CrUI6 [#12] by r2SCAN+U+rVV10 → site moments (Cr) 3.67 μB, site moments (U) 2.22 μB
Mg2GaTaN4 [#31] by r2SCAN shifted to the HSE06 gap → onset of direct absorption at 1 per μm 4.76 eV, theoretical onset above band gap 0.42 eV, onset of direct absorption at 10 per μm 5.32 eV, direct absorption at 589 nm 0.00 per μm, efficiency of an ideal solar cell 0.5 μm thick by direct absorption 0.0 %
Li4EuN2 [#141] by DFT (r2SCAN) → plasma frequency 0.44 eV, rms Fermi velocity 1.10 ×10⁵ m/s, resistivity times mean free path 432 ×10⁻¹⁶ Ω m², lowest plasma frequency 0.32 eV, highest plasma frequency 0.49 eV, resistivity times mean free path along best axis 318 ×10⁻¹⁶ Ω m²
a-Ti0.9Hf0.1O2/4H-SiC interface by DFT (r2SCAN) (remark: a learned potential made the glass) → insulator density 3.81 g/cm³, insulator's optical permittivity 4.64
Y6SnBi2Te3 [#12] by r2SCAN+rVV10 → colour CIELAB (L*) 66, colour CIELAB (a*) 0.00, colour CIELAB (b*) -1, colour CIELAB (C*) 1
C15 YNi2 (100)/tetragonal NbAs (001) interface by r2SCAN+rVV10 → shortest distance across 2.41 Å
FeIr3 [#221], (111) biaxial strain, ε = +2.25% by PBEsol+SOC → density of states within about 0.4 eV of the Fermi level 1.109 states/eV per atom, largest spin moment on one atom 2.481 μB, largest orbital moment on one atom, in size 0.086 μB
YScO2(O2) [#14] by DFT (r2SCAN) → formation energy -3.2 eV/atom